Computed values

According to LDA, TlVF6 (R-3m) has a cell volume per atom of 13.6 A^3/atom. At the r2SCAN+rVV10 level, Ag2Te2Se3 (P-1) shows a Bader partial charge averaged over Ag sites of 0.33 e, a Bader partial charge averaged over Te sites of 0.32 e and a Bader partial charge averaged over Se sites of -0.44 e. At the r²SCAN level, LaPdAl3 (I-4m2) shows a bare conduction-electron plasma energy Ep of 4.61 eV, an unscreened plasma energy (minimum over polarisation directions) of 4.49 eV, a ħω of the lowest plasmon of 13.36 eV, a solar absorptance αs (opaque) of 43 %, a daylight transmission at 10 nm thickness of 25 % and a hyperbolic spectral bandwidth Δ(ħω) of 0.00 eV. At the GGA-PBEsol level, Mg4SnSiO8 (F-43m) shows a lowest optical phonon frequency at Γ (imaginary shown as negative) of 161.3 cm-1, an orientationally averaged electronic relative permittivity εr,∞ of 3.448, a lattice thermal conductivity at 300 K, averaged over x, y and z of 9.997 W/(m K), an orientation-averaged phonon thermal conductivity at 300 K for isotopically pure material of 10.19 W/(m K), a n_avg (long-wavelength limit, mean over directions) of 1.857 and an optical anisotropy Δn (ne − no) of 0.000. At the r²SCAN level, Co2RhPd (P4/mmm) shows a bulk resistivity times mean free path along the axis where the product is largest of 11.0 ×10⁻¹⁶ Ω m² and a transport spin polarization of 38 %. According to HSE, the (100) La3NbO7 surface (Pnma) (terminated by a half-occupied layer of O over LaNb, a half-occupied layer of O, La4O6 and 4 O, from the bulk band edges) has a surface electron affinity (EA) of 1.78 eV. According to BEEF-vdW, Cs2ZnCl4 (I4/mmm) has a lowest optical phonon frequency at Γ (imaginary shown as negative) of -91.93 cm-1. According to r²SCAN, HfZr3Ir2 (Pmc21) has a density of electronic states at εF of 0.73 per eV per atom.